DFT results

Calculations on monoclinic Cu₃Si₅P₈ (space group No. 5) with PBEsol, at 300 K with vibrations yield an atomic volume at 300 K with phonon contributions (PBEsol) of 17.74 Å^3/atom. Calculations on tetragonal NaDyPb₂ (space group No. 123) with PBEsol, at 300 K with vibrations yield an atomic volume at 300 K with phonon contributions (PBEsol) of 28.19 Å^3/atom. With PBEsol, at 300 K with vibrations, we obtain for orthorhombic NiSi₂P₃ (space group No. 36) an atomic volume at 300 K with phonon contributions (PBEsol) of 17.08 Å^3/atom. Calculations on Ti₂GeC MAX phase with PBEsol, at 300 K with vibrations yield an atomic volume at 300 K with phonon contributions (PBEsol) of 13.14 Å^3/atom.